Computed values

Calculations on rhombohedral Zn3Rh4Sc (space group R-3m) with r2SCAN yield a lightness in the CIE L*a*b* color space of 76, a CIE a* of 2, a CIELAB b* of 3 and a colour coordinate C* (CIELAB) of 4.
With r2SCAN, we obtain for tetragonal ZnAgCa4 (space group P4/mmm) a lightness in the CIE L*a*b* color space of 89, a CIE a* of -3, a CIELAB b* of 19 and a colour coordinate C* (CIELAB) of 19.
With r2SCAN, we obtain for tetragonal GaNiRh2 (space group P4/mmm) a lightness in the CIE L*a*b* color space of 81, a CIE a* of 0.00, a CIELAB b* of 3 and a colour coordinate C* (CIELAB) of 3.
With r2SCAN, we obtain for monoclinic Nb4TaHf (space group C2/m) a lightness in the CIE L*a*b* color space of 76, a CIE a* of 5, a CIELAB b* of 0.00 and a colour coordinate C* (CIELAB) of 5.